Calculated properties

Crystal & Space group & Case & Method & Remark & Result \\
\hline
YScN2 & C2/m & neutral Sc interstitial, 32-atom cell, from the pure elements & GGA-PBEsol & - & formation energy 4.7 eV \\
Ti$_{2}$TcFe & Fm$\bar{3}$m & - & r2SCAN meta-GGA & - & shear modulus 78 GPa; Young's modulus 203 GPa \\
Ru3Ge7 & Im-3m & (111) surface & r2SCAN meta-GGA & - & adsorption energy of H2O by r2SCAN -0.51 eV; adsorption energy of NH3 by r2SCAN -0.90 eV; adsorption energy of H2O less that of NH3 by r2SCAN 0.39 eV \\
3R-AgGaO$_{2}$ & - & - & PET-OMAD-S+D3(BJ) (machine-learned potential) & - & lowest optical phonon at the zone centre (negative if imaginary) 76.37 cm⁻¹ \\
Nb$_{2}$Mo$_{2}$C$_{3}$ & C2/m & - & r2SCAN meta-GGA & - & net magnetic moment 0.0 μB/atom \\
Ca2BeSb2 & I-42d & - & r²SCANh & - & net magnetic moment 0.0 μB/atom \\
Hf2Fe2Ir2AlGa & P-4m2 & - & mTASK & - & median energy of the optical transitions 2.591 eV \\
NiSO4·H2O & C2/c & - & r²SCAN+U & - & formation energy -1.4 eV/atom \\
Zn$_{2}$Sn$_{2}$AsP$_{3}$ & C2 & 300 K & r2SCAN meta-GGA & - & cubic forces at classical thermal displacements percent of harmonic 17; four phonon percent of heat carrying phonons scattering 10; tunnelling percent of conductivity 0.00 \\
ThTe$_{2}$I$_{2}$ & C2/m & gap: HSE06, wavelength: 589, thickness: 500 & r²SCAN with spin-orbit coupling, by independent particles and with the shift to HSE06's gap & - & spread of the onset of absorption between polarisations with spin-orbit coupling 0.67 eV; limiting solar efficiency of a film 500 nm thick with spin-orbit coupling 23.2 %; electronic permittivity by independent particles with spin-orbit coupling 7.20 \\
YAgTe$_{2}$ & P2$_{1}$2$_{1}$2$_{1}$ & - & GGA-PBEsol & - & formation energy -0.9 eV/atom \\
YIr4B4 & P42/n & - & HSE06 with spin–orbit coupling & - & undoped Seebeck coefficient (300 K) 10 μV/K; undoped Seebeck coefficient (600 K) 12 μV/K; undoped Seebeck coefficient (900 K) 14 μV/K \\
amorphous B$_{49}$C$_{6}$N$_{27}$Si$_{18}$ (ρ = 2.467 g/cm³) & - & - & r²SCAN+rVV10 & a learned potential made the glass & harmonic heat capacity (500 K) 1.25 J/(g K); harmonic heat capacity (600 K) 1.35 J/(g K) \\
Y$_{6}$In$_{2}$GaP$_{3}$ & C2/m & +1% (010) biaxial strain, out-of-plane dimension fixed & r2SCAN meta-GGA & - & lowest optical phonon at the zone centre (negative if imaginary) 48.74 cm⁻¹ \\
ZnNi9O10 & P-1 & - & a search for hops corrected in HSE06 (with a learned potential, which alone relaxed some or all structures) & here with no correction for the supercell's size & migration barrier for O by vacancies along the easiest path, by HSE06 2.27 eV \\
CuGe$_{2}$As$_{3}$ & Cc & - & HSE06 hybrid DFT & - & theoretical band gap 0.1 eV \\